Computed values

Crystal	Space group	System	Functional	Result
IrRh₃	Pm3̄m	-	PBEsol+DMFT	Sommerfeld coefficient γ 13.760 mJ/(mol K²)
ScNbMnFe	P42/mmc	+3% biaxial strain in the (001) plane	PBEsol+DMFT	Sommerfeld coefficient γ 20.116 mJ/(mol K²)
YCo₂Si₂	I4/mmm	-	r2SCAN, quasi-harmonic to first order, at constant pressure, with the electrons' part, if any	constant-pressure heat capacity Cp at 300 K computed with the r2SCAN functional 111.0 J/(mol K)
LaGaTe₂	P2₁/m	element: Ga	r2SCAN+rVV10, harmonic, at constant volume	molar heat capacity at constant volume at 298 K (harmonic, r²SCAN) 97.6 J/(mol K)
Ta₅Co	P2/m	-	PBEsol+DMFT	Sommerfeld coefficient γ 19.980 mJ/(mol K²)
MnNi₃Ge₂	P6₃/mmc	-	r2SCAN, harmonic, at constant volume	molar heat capacity at constant volume at 298 K (harmonic, r²SCAN) 140.4 J/(mol K)
BaIrCuGa	R3m	-	r2SCAN meta-GGA	energy above the convex hull 47 meV/atom; cohesive energy (E_coh) 4.35 eV/atom; total DOS at the Fermi energy 0.54 per eV per atom; γ_band 5.08 mJ/(mol K²); theoretical density 8.39 g cm⁻³; formation enthalpy with spin-orbit coupling -0.368 eV/atom
Ti₃Ru₂Pd	P4/mmm	-	r2SCAN meta-GGA	energy above the convex hull 48 meV/atom; cohesive energy (E_coh) 5.82 eV/atom; total DOS at the Fermi energy 0.89 per eV per atom; γ_band 12.54 mJ/(mol K²); theoretical density 8.45 g cm⁻³